First-principles data

When ordered CuAl0.5Ga0.5Se2 [I-4] is calculated with DFT (LDA) (remark: doubtful: it includes the strain energy of another functional's geometry), the energy of mixing from CuGaSe2 and CuAlSe2 in the I-42d structure is 1.718 meV/atom.